{"compound": "LiP", "space_group": "P2_12_12_1", "method": "r²SCAN shifted to the HSE06 gap", "n(0)": 2.96, "electronic part of the relative permittivity (εel)": 8.75, "index of refraction at 589 nm": 3.55, "optical anisotropy Δn in the long-wavelength limit": 0.140, "Δn at 589 nm": 0.303, "E_onset (direct absorption, α = 1/μm) [eV]": 1.89}
{"compound": "TiVGaC", "space_group": "P-6m2", "method": "r²SCAN", "orbital-resolved DOS at EF for Ti 3d (eV⁻¹ per Ti atom)": 0.74, "orbital-resolved DOS at EF for V 3d (eV⁻¹ per V atom)": 0.89, "orbital-resolved DOS at EF for Ga 4s (eV⁻¹ per Ga atom)": 0.009, "orbital-resolved DOS at EF for Ga 4p (eV⁻¹ per Ga atom)": 0.13, "orbital-resolved DOS at EF for C 2p (eV⁻¹ per C atom)": 0.031}
{"compound": "Mg3WN4", "space_group": "I-42m", "system": "(101) face", "method": "HSE06, as a correction to r²SCAN+rVV10", "remark": "about 2.0 eV more on a face of like energy", "surface HSE06-calculated ionization energy (IE) [eV]": 4.83, "surface HSE06 electron affinity [eV]": 0.68}
{"compound": "Hf4MoZn3", "space_group": "P4/mmm", "method": "r²SCAN", "interband ε2 at 3 eV": 18, "interband ε2 at 5 eV": 8.4}
{"compound": "CsSbF4", "space_group": "C2", "method": "DD-r²SCANH", "theoretical minimum direct energy gap [eV]": 7.973}
{"compound": "MoNiB2", "space_group": "Pnma", "method": "Meep, on r²SCAN", "image contrast of the mask's dense lines [%]": 96.4, "best focus (BF) difference between two pitches on the photomask [nm]": 5.6}
{"compound": "CuHfSnS3", "space_group": "Pmma", "method": "r²SCAN+rVV10", "hyperbolic bandwidth [eV]": 1.10, "mean interband ε″ (800–2500 nm)": 2.4}
{"compound": "Mg6ZrO8", "space_group": "Fm-3m", "method": "PBEsol", "wavenumber of the lowest-lying optical phonon at the Brillouin zone centre (negative if imaginary) [cm⁻¹]": 158.8, "average electronic part of the relative permittivity": 3.395, "direction-averaged lattice contribution to the thermal conductivity at 300 K [W/(m K)]": 8.514, "direction-averaged lattice contribution to the thermal conductivity at 300 K with every element isotopically pure [W/(m K)]": 8.626, "directionally averaged long-wavelength refractive index": 1.843, "optical anisotropy Δn (ne − no)": 0.000}
{"compound": "Ba2Nb2TeO10", "space_group": "Pbca", "method": "r²SCAN", "absolute value of eQV_zz/h at the niobium nucleus [MHz]": 45.3, "highest nuclear quadrupole resonance frequency of niobium [MHz]": 7.09, "EFG Vzz (Te) [×10²¹ V/m²]": -14.1, "Te quadrupolar asymmetry parameter ηQ": 0.20}
{"compound": "L12 Pd3Sn", "space_group": "Pm-3m", "method": "r²SCAN", "bulk modulus [GPa]": 167}
{"compound": "ZnGaAlGeN4", "space_group": "I-4", "system": "temperature: 300", "method": "r²SCAN", "largest eigenvalue of κ_lat (r2SCAN, phonon BTE, T = 300 K) [W/(m K)]": 74.73, "average LTC at 300 K excluding isotope scattering, from r2SCAN Boltzmann transport calculations [W/(m K)]": 76.58, "τ_4ph⁻¹/τ_tot⁻¹ for heat-carrying modes (r2SCAN-BTE, T = 300 K) [%]": 2.6, "phonon mean-free-path at a normalised accumulated thermal conductivity of 0.5 at 300 K (Peierls–Boltzmann equation, r²SCAN) [nm]": 410.7, "lattice thermal conductivity κa at 300 K from r2SCAN BTE calculations [W/(m K)]": 68.28, "b-axis κl at T = 300 K obtained by solving the BTE with the r²SCAN functional [W/(m K)]": 68.28}
{"compound": "Ce6Pd12In5", "space_group": "P6_3/mcm", "method": "r²SCAN", "g(EF) [per eV per atom]": 0.78}
{"compound": "Cu2CdSiS2Te2", "space_group": "C2", "method": "PBEsol", "cell volume per atom [Å³ per atom]": 22.6}
{"compound": "Y8S11", "space_group": "Cmcm", "method": "r²SCAN", "formation enthalpy [eV per atom]": -2.39}
{"compound": "Mg3In2Sn4", "space_group": "C2/m", "method": "r²SCAN", "real part of the dielectric function at 633 nm": -34, "Im(ε) at 633 nm": 28}
{"compound": "MgYGaGe2", "space_group": "P3m1", "method": "PBEsol", "bulk modulus [GPa]": 68}